First-principles data

formula & space group & functional & result \\
\hline
MoCu16Y7O32 & #5 & r2SCAN+U & cell volume V (112 atoms) 1198 Å³ \\
SnGaCuSe4 & #82 & HSE06 & cell volume V 356.0 Å³; number of formula units Z 2 \\